Calculated properties

r2SCAN predicts that AlZn2Ni3 [P4/mmm] has a unit cell volume of 69.84 Å³ and a number of formula units Z of 1. r2SCANh gives Mg3Zn3Se4Te2 [P3m1] a conventional cell volume (12 atoms) of 317.1 Å³ and a volume per atom of 26.43 Å³. PBEsol predicts that Sr8Co3MnGa4As4O12 [P-42m] has a cell volume V (Z = 1) of 468.8 Å³. MACE-MPA-0+D3(BJ) (machine-learned potential) predicts that In8Se5S3 [P3m1] has a unit-cell volume (16 atoms) of 464.7 Å³. r2SCAN predicts that In2Cs2As2O [C2/m] has a unit cell volume of 422.1 Å³ and a number of formula units Z of 2. r2SCAN predicts that Zr3Ni4Sb4 [I-42m] has a volume of the conventional unit cell of 442.4 Å³, a number of atoms in the cell of 22 and a volume per atom of 20.11 Å³. PBEsol predicts that Cu4MnZr [F-43m] has a volume of the unit cell of 321.7 Å³ and a number of atoms in the cell of 24. PET-OMat-S (machine-learned potential) gives CdKCl2Br [P4/mmm] a unit cell volume (5 atoms) of 154.0 Å³.